DFT results

Crystal & Space group & Theory & DOS at the Fermi level [per eV per atom] \\
\hline
triclinic KHgFe2I8 & #2 & r2SCAN+U+rVV10 & 0.34 \\
orthorhombic BaMgGa2Si & #44 & r²SCAN & 0.20 \\
Ba3Cu2As4 & C2/m & r2SCAN+rVV10 & 0.041 \\
Y2Ru5Zn5 & Pmmm & r²SCAN & 0.64 \\
hexagonal BaLaPd8B2 & #191 & r²SCAN & 0.29 \\
monoclinic Zr4Ti2C3Sb3 & #15 & r²SCAN & 0.53 \\
trigonal Y3MgAl2 & #164 & r²SCAN & 0.49 \\
PdAu4In & C2/m & r²SCAN & 0.30 \\
orthorhombic La2Ni2Sn3 & #63 & r²SCAN & 0.47 \\
orthorhombic La2YMgTe5 & #36 & r2SCAN+rVV10 & 0.32 \\
orthorhombic Ba3TiAs3 & #64 & r2SCAN+rVV10 & 0.37 \\
rhombohedral ordered SrMg1.5Zn0.5 & #166 & r²SCAN & 0.75 \\